First-principles data

Task: estimate the GGA-PBE result for LaF3 [Pm-3m].
Answer: magnetic moment 0.00 μB/atom

Task: estimate the r²SCAN+U result for Cs2MgMnCl6 [Fm-3m].
Answer: magnetic moment 0.00 μB/atom